Fd-3m ZrMo2(110) on Fm-3m CsH(110) was studied in r²SCAN+rVV10 (remark: this method failed a lab check: work of separation), where its work per unit area to separate the interface into two free surfaces equals 1.34 J m⁻².
Within r²SCAN+rVV10, P21/c Ca3WO6(10-1) deposited on P42/mnm MnF2(100) is found to have a work per unit area to separate the interface into two free surfaces of 1.77 J m⁻², a shortest film–substrate distance of 2.00 Å and an interfacial dipole energy of -0.794 eV.